Calculations on zinc blende manganese antimonide with PBEsol yield a total magnetic moment per formula unit of 3.97 μB.

Calculations on SnSe2 [Pa-3] with r²SCAN yield a total magnetic moment per formula unit of 0.00 μB.